Compound & Space group & Method & Remark & Magnetic moment per formula unit [μB] \\
\hline
FeP & I4/mmm & r2SCAN & - & 0.00 \\
MnOs$_2$B$_2$ & No. 127 & r2SCAN & - & 0.00 \\
Cu$_2$ReCl$_6$ & No. 148 & r²SCAN+rVV10 & - & 0.00 \\
CoNi$_2$Zn & No. 166 & r²SCAN+rVV10 & another spin order may be lower & 2.95 \\
NiAg & P-6m2 & r2SCAN & doubtful & 0.50 \\
Co$_2$B & No. 140 & SCAN & - & 2.64 \\
Ta$_4$TiCrFe$_2$ & No. 123 & LDA & - & 0.32 \\
Zn$_2$AlCr$_3$S$_8$ & No. 166 & PBE & other calculations of this phase find no net moment & 9.00 \\